DFT results

Calculations on TiCoCuGa in F-43m, cubic with r2SCAN yield a mean Bader charge on titanium atoms of 1.34 e, a mean Bader charge on cobalt atoms of -0.67 e, a mean Bader charge on copper atoms of -0.57 e and a mean Bader charge on gallium atoms of -0.10 e. With r2SCAN, we obtain for Na2RhTeO6 in R3, rhombohedral a mean Bader charge on sodium atoms of 0.89 e, a mean Bader charge on rhodium atoms of 1.64 e, a mean Bader charge on tellurium atoms of 3.32 e and a mean Bader charge on oxygen atoms of -1.12 e. With r2SCAN, we obtain for Mo12Ga2AlSi in Pmmm a mean Bader charge on molybdenum atoms of 0.00 e, a mean Bader charge on gallium atoms of -0.29 e, a mean Bader charge on aluminum atoms of 1.16 e and a mean Bader charge on silicon atoms of -0.64 e. Calculations on AcPtI in P-3m1, trigonal with r²SCAN+rVV10 yield a mean Bader charge on platinum atoms of -1.18 e, a mean Bader charge on actinium atoms of 1.89 e and a mean Bader charge on iodine atoms of -0.71 e. With r2SCAN, we obtain for YPt5Al in P4/mmm, tetragonal a mean Bader charge on yttrium atoms of 1.80 e, a mean Bader charge on platinum atoms of -0.81 e and a mean Bader charge on aluminum atoms of 2.23 e. Calculations on PdAuIn4 in P4/mmm, tetragonal with r2SCAN yield a mean Bader charge on palladium atoms of -0.93 e, a mean Bader charge on gold atoms of -1.12 e and a mean Bader charge on indium atoms of 0.51 e. With r²SCAN+rVV10, we obtain for C12H8CdN8 in C2/c, monoclinic a mean Bader charge on cadmium atoms of 1.30 e, a mean Bader charge on carbon atoms of 0.17 e, a mean Bader charge on nitrogen atoms of -0.52 e and a mean Bader charge on hydrogen atoms of 0.10 e. Calculations on Ni4Ag2Si7 in C2/m, monoclinic with r2SCAN yield a mean Bader charge on nickel atoms of -0.85 e, a mean Bader charge on silver atoms of -0.05 e and a mean Bader charge on silicon atoms of 0.50 e. Calculations on Hf2NiPtCu2Al2 in P-4m2, tetragonal with r2SCAN yield a mean Bader charge on hafnium atoms of 1.60 e, a mean Bader charge on nickel atoms of -1.55 e, a mean Bader charge on platinum atoms of -2.56 e, a mean Bader charge on copper atoms of -0.82 e and a mean Bader charge on aluminum atoms of 1.27 e. Calculations on TaNbMo2 in Fm-3m, cubic with r2SCAN yield a mean Bader charge on tantalum atoms of 0.47 e, a mean Bader charge on niobium atoms of 0.65 e and a mean Bader charge on molybdenum atoms of -0.56 e. Calculations on RhVSe4 in Cm with r²SCAN+rVV10 yield a mean Bader charge on rhodium atoms of 0.23 e, a mean Bader charge on vanadium atoms of 1.42 e and a mean Bader charge on selenium atoms of -0.41 e. With r²SCAN+rVV10, we obtain for C13H8Co2MoO7 in P-1 a mean Bader charge on cobalt atoms of 0.50 e, a mean Bader charge on molybdenum atoms of 1.22 e, a mean Bader charge on hydrogen atoms of 0.09 e, a mean Bader charge on carbon atoms of 0.41 e and a mean Bader charge on oxygen atoms of -1.18 e.